First-principles data

When Si6C8N3F15 in P3 is calculated with r²SCAN+rVV10, the conventional cell volume (64 atoms) is 783.4 Å³ and the volume per atom is 12.24 Å³.

When Pd is calculated with PBEsol, the conventional cell volume is 58.20 Å³ and the number of atoms in the cell is 4.